Computed values

With hybrid DFT (HSE06), we obtain for interstitial Cl in amorphous Al2O3 (mean over sites) (remark: this method failed its lab check; a learned potential made the glass) an effective correlation energy U (charge 0) of -0.65 eV.